We ran r2SCAN meta-GGA on Sc4Sn2CN [P-3m1] and found that its phonon energy below which half of the resistivity at 77 K lies is 11 meV.

When TiSb2 [I4/mcm] is calculated with r2SCAN meta-GGA, the phonon energy below which half of the resistivity at 77 K lies is 12 meV.

When L12 HfAl3 [Pm-3m] is calculated with PBEsol + SOC, the phonon energy below which half of the resistivity at 77 K lies is 13 meV.

We ran PBEsol + SOC on YAu2 [I4/mmm] and found that its phonon energy below which half of the resistivity at 77 K lies is 8.4 meV.

We ran PBEsol + SOC on Ba2Sb [I4/mmm] and found that its phonon energy below which half of the resistivity at 77 K lies is 5.6 meV.

We ran r2SCAN meta-GGA on Mg2TiRh5B2 [P4/mbm] and found that its phonon energy below which half of the resistivity at 77 K lies is 16 meV.

We ran r2SCAN meta-GGA on Ti4C3N [Pm-3m] and found that its phonon energy below which half of the resistivity at 77 K lies is 23 meV.

When Ti4MoIr3 [I4/mmm] is calculated with PBEsol + SOC, the phonon energy below which half of the resistivity at 77 K lies is 13 meV.